Q: What does HSE06 hybrid DFT give for Ag2HgGeS4 in I-42m?
A: The calculated E$_{g}$^dir is 1.23 eV, the calculated band gap with SOC is 1.21 eV and the calculated smallest same-k valence-to-conduction gap with SOC is 1.21 eV.

Q: What does r2SCAN meta-GGA give for MoIr$_{2}$Cu in I4/mmm (remark: without LO-TO splitting)?
A: The maximum zone-center phonon frequency (no LO-TO splitting) is 209 1/cm.

Task: estimate the DFT (PBEsol) result for CaLaIr$_{4}$As$_{4}$ in P4/mmm (ε$_{biax}$ = +1.5% in the (001) plane).
Answer: N(E) within ~0.2 eV of E$_{F}$ 0.544 states/eV per atom, strain energy E$_{s}$ 5.370 meV atom⁻¹ and half-trace of the in-plane stress tensor (compression negative) 3.066 GPa

Q: What does r2SCAN+SOC give for Y$_{2}$Pt$_{2}$O$_{7}$ in Fd$\bar{3}$m (remark: The holes are so heavy that they may hop rather than move in bands, which the calculation assumes)?
A: The σ/τ (undoped, 900 K) is 0.00034 ×10¹⁸ per Ω m s.